According to rSCAN, Tl2CdCl4 in I4/mmm, no. 139 (remark: doubtful: it includes the strain energy of another functional's geometry) has a formation enthalpy of -1.24 eV per atom.
According to r2SCAN+rVV10, ZrTiF6 in R-3, no. 148 has a formation enthalpy of -3.71 eV per atom.
According to r2SCAN, Rb2KAuO2 in Pnnm, no. 58 has a formation enthalpy of -1.10 eV per atom.
According to r2SCAN+rVV10, CaLu2Se4 in I4_1/amd, no. 141 has a formation enthalpy of -2.10 eV per atom.
At the LDA level, chalcopyrite silver gallium ditelluride shows a formation enthalpy of -0.22 eV per atom. Measurements on it find a formation enthalpy of -140.2 kJ/mol.
According to HSE06+D3, Ir3PSe4 in Cc has a formation enthalpy of -0.54 eV per atom.
According to r2SCAN+rVV10, ZrSnS4 in P2/m, no. 10 has a formation enthalpy of -1.09 eV per atom.
According to r2SCAN, KMgBS3 in P2_13, no. 198 has a formation enthalpy of -1.20 eV per atom.
According to r2SCAN, Sc2Co3Si5 in C2/c, no. 15 has a formation enthalpy of -0.68 eV per atom.
At the r2SCAN level, LiZr2Te3 in R3m, no. 160 shows a formation enthalpy of -1.07 eV per atom.
At the PBE level, CsIrTe2 in R-3m, no. 166 shows a formation enthalpy of -0.49 eV per atom.
At the PBE level, Ti2TaAl in Fm-3m, no. 225 shows a formation enthalpy of -0.17 eV per atom.